Calculated properties

| Formula | Theory | Remark | Result |
|---|---|---|---|
| Cc BiScO3(010) on P-4m2 InGaAs2(112) [zincblende (110)] | r2SCAN+rVV10 with HSE06 band edges | - | barrier height for holes going from BiScO3 to InGaAs2 -2.28 eV |
| TiO2(100) [P42/mnm]/monoclinic Al2O3(100) junction | r2SCAN+rVV10 with HSE06 band edges | - | barrier height for holes going from TiO2 to Al2O3 0.0335 eV; barrier height for electrons going from Al2O3 to TiO2 -3.23 eV |
| CdF2(111)/CaF2(111) junction | HSE06 hybrid DFT | this method missed its lab check | barrier height for holes going from CdF2 to CaF2 0.26 eV |
| CaCl2(010)/AgAlO2(10-10) junction | r2SCAN+rVV10 with HSE06 band edges | - | barrier height for holes going from CaCl2 to AgAlO2 -0.824 eV; barrier height for electrons going from AgAlO2 to CaCl2 3.34 eV |
| InVO4(010)/hexagonal MoS2(0001) junction | r2SCAN+rVV10 with HSE06 band edges | - | barrier height for holes going from InVO4 to MoS2 -3.73 eV; barrier height for electrons going from MoS2 to InVO4 -0.528 eV |
| BaZrO3(110)/Ge(110) junction, coincidence cell 2 | r2SCAN+rVV10 with HSE06 band edges | - | barrier height for holes going from BaZrO3 to Ge -3.80 eV; barrier height for electrons going from Ge to BaZrO3 0.211 eV |
| PbZrO3(011)/CaMg2As2(0001) junction | r2SCAN+rVV10 with HSE06 band edges | - | barrier height for holes going from PbZrO3 to CaMg2As2 -2.13 eV; barrier height for electrons going from CaMg2As2 to PbZrO3 -0.44 eV |
| LiCl(100)/Gd2Ti2O7(100) junction | r2SCAN+rVV10 with HSE06 band edges | 4f levels left out | barrier height for holes going from LiCl to Gd2Ti2O7 0.862 eV; barrier height for electrons going from Gd2Ti2O7 to LiCl 4.26 eV |
| Y2Ge2O7(100)/SrY2O4(100) junction | r2SCAN+rVV10 with HSE06 band edges | - | barrier height for holes going from Y2Ge2O7 to SrY2O4 -2.23 eV; barrier height for electrons going from SrY2O4 to Y2Ge2O7 -1.70 eV |
| BaZrO3(100)/hexagonal CdSe(10-10) junction | r2SCAN+rVV10 with HSE06 band edges | - | barrier height for holes going from BaZrO3 to CdSe -1.29 eV; barrier height for electrons going from CdSe to BaZrO3 1.93 eV |
| hexagonal Si3N4(10-10)/PbS(100) junction | r2SCAN+rVV10 with HSE06 band edges | - | barrier height for holes going from Si3N4 to PbS -2.36 eV |
| PrBr3(10-11)/MgTe2O5(010) junction | r2SCAN+rVV10 with HSE06 band edges | 4f levels left out | barrier height for holes going from PrBr3 to MgTe2O5 -0.281 eV; barrier height for electrons going from MgTe2O5 to PrBr3 0.758 eV |